Computed values

crystal	space group	theory	mean Bader charge (Mg) [e]	mean Bader charge (In) [e]	mean Bader charge (Ti) [e]	mean Bader charge (S) [e]
magnesium indium titanium sulfide Mg₂In₃TiS₈	No. 166	r²SCAN	1.68	1.47	1.77	-1.19